Simulation summary

We ran DFT-PBEsol on Sr₂In₂Bi (Cmmm) and found that its volume of the conventional unit cell is 312.1 Å³ and its number of atoms in the cell is 10. When zinc-blende TaC is calculated with DFT-PBEsol, the cell volume V is 109.9 Å³ and the number of formula units Z is 4.